Simulation summary

Compound, Space group, Method, Average vacancy-set energy [eV]
Cs2Ba4CuZn4Si29, I-4, r2SCAN, 2.11
Fe6Ga2Al, C2/m, r2SCAN, 1.44